| Crystal | System | Theory | Remark | Binding energy (positive if they attract) (Al_Hf(0) + Sr_Hf(0) → Al_Hf–Sr_Hf(0)) [eV] |
|---|---|---|---|---|
| monoclinic hafnium oxide | (Sr_Hf + Al_Hf) complex | DFT (r2SCAN) | the host may rearrange around Al_Hf–Sr_Hf(0); the host may rearrange around Sr_Hf(0) | 1.63 |